Computed values

PaH2 in Fm-3m
functional: r²SCAN
unit cell volume: 152.0 Å³
number of formula units Z: 4